SiO2(101) [P41212]/cubic HfO2(111), fit 2 | r²SCAN+rVV10 | work of separation: 2.36 J/m² | shortest distance across: 1.60 Å | interface dipole: 0.552 eV
hexagonal Ho(0001)/cubic BaSe(100) | r²SCAN+rVV10 (remark: this method failed a lab check: work of separation) | work of separation: 0.931 J/m²
cubic GaSb(110)/hexagonal Si3N4(11-20) | r²SCAN+rVV10 | work of separation: 1.46 J/m² | shortest distance across: 1.97 Å | interface dipole: -2.41 eV
rhombohedral Ge4As2Te7(0001)/rhombohedral BaTiF6(11-20) | r²SCAN+rVV10 | work of separation: 0.20 J/m² | shortest distance across: 3.11 Å